BaTiO3 (space group No. 11)
functional: PET-MAD-S 1.6 (machine-learned potential)
unit cell volume (Z = 2): 177.9 Å³

RbNaHgCl4 (space group No. 11)
functional: r2SCAN+rVV10
cell volume (14 atoms): 401.4 Å³
volume per atom: 28.67 Å³